Compound, Space group, Theory, Remark, Result
LiO6P2Rb, Fdd2, r²SCAN, -, total spin moment 0.00 μB/formula unit
LaNaO3Pd, P-1, r²SCAN, -, magnetic moment 0.00 μB/formula unit
As3SbZn6, Ia-3, HSE06+D3, -, total magnetic moment 0.00 μB/formula unit
Ba2C6PdSi, P-6m2, r²SCAN, -, net moment 0.00 μB/formula unit
PdNi2, P-3m1, GGA-PBE, -, net moment per formula unit 1.67 μB
MgCd2TeSe2, I-4m2, r2SCAN+rVV10, -, magnetic moment 0.00 μB per formula unit
BaCaSn, Pnma, r²SCAN, -, total spin moment per formula unit 0.00 μB
CoFe7, Pmmm, revPBE, doubtful, magnetic moment per formula unit 3.12 μB
CaTe2U, P4/mmm, GGA-PBE, -, total magnetic moment per formula unit 0.00 μB
Chevrel phase LiMo6Se8, -, r²SCAN, the magnetic order is undecided, magnetic moment 0.52 μB per formula unit
BiCa2F7, Imm2, HSE, -, magnetic moment 0.00 μB/formula unit
MoTi3, Cmcm, r²SCAN, the magnetic order is undecided, magnetic moment per formula unit 0.00 μB
RaBa4O5, P63/mmc, r2SCAN+rVV10, -, total magnetic moment 0.00 μB/formula unit
AlGeW, P3212, r2SCAN+rVV10, -, net moment per formula unit 0.00 μB
LiZnNiF6, P-31c, PBE+U, -, total spin moment 0.00 μB per formula unit
CaMnCl4, I41/a, r2SCAN+U+rVV10, -, total magnetic moment 0.00 μB/formula unit
Cs2CuP, Cmcm, r²SCAN, -, M_tot 0.00 μB per formula unit
Be2Ge2O7Pb, Pmn21, r²SCAN, -, net magnetisation per formula unit 0.00 μ_B
Mn3FeAl4, P4/mmm, DFT-LDA, -, magnetic moment per formula unit 5.80 μB
Cr2O6Ti, P21, r2SCAN+U, -, total magnetic moment 4.00 μB per formula unit
Cd2Li2O3, R-3m, r²SCAN, -, magnetic moment per formula unit 0.00 μB
Ru2VGe, Fm-3m, r²SCAN, -, M_tot 1.0 μB per formula unit
LiZrIrSn, P63mc, r²SCAN, -, M_tot 0.00 μB per formula unit
MoTe4Ti, P4/mmm, HSE, another spin order may be lower, M_tot 3.07 μB per formula unit
RhSi2Y, Immm, r²SCAN, -, net magnetic moment 0.00 μB per formula unit
SbSnTi, Fddd, GGA-PBEsol, -, M_tot 0.00 μB per formula unit
wadeite-type K2O9Si3Ti, -, r2SCAN+rVV10, -, magnetic moment per formula unit 0.00 μB
Be15Ga2Te24Zn7, P1, r2SCANh, -, net magnetisation per formula unit 0.00 μ_B
CaZr5C3, P21/m, r²SCAN, the magnetic order is undecided, magnetic moment 0.03 μB/formula unit
WV3S2Se6, P3m1, DFT-LDA, another spin order may be lower, magnetic moment 1.50 μB/formula unit
B2C2LiNa, P-3m1, r²SCAN, -, total magnetic moment 0.00 μB per formula unit
CoZn, P-6m2, GGA-PBEsol, -, net magnetisation per formula unit 1.24 μ_B